Simulation summary

According to r²SCAN, BaMgZnGe2 (I-4m2) has a number of electrons in occupied 5p states per Ba atom of 6.0, an EF-referenced center of mass of the occupied Ba 5p partial DOS of -13.97 eV, a number of electrons in occupied 3d states per Zn atom of 10, an EF-referenced center of mass of the occupied Zn 3d partial DOS of -7.69 eV, a number of electrons in occupied 4s states per Ge atom of 1.7 and an EF-referenced center of mass of the occupied Ge 4s partial DOS of -8.73 eV.
According to r2SCAN+U, KMnO2 (P2_1/m) has a hull distance of 0.0 meV/atom and a mass density of 3.53 g/cm3.
According to PBEsol+DMFT, Ta3Ni2 (I4/mmm) has a largest long-lived d-shell local moment in the paramagnetic state of 0.046 μB, a highest instantaneous on-site magnetic moment of the d electrons of 1.042 μB and a quasiparticle mass renormalization of 1.085.
According to GGA-PBEsol, the (010) surface of Cd2HgTe3 (Cc) (6.9-Å-thick slab) has a specific surface energy of 0.24 J/m2.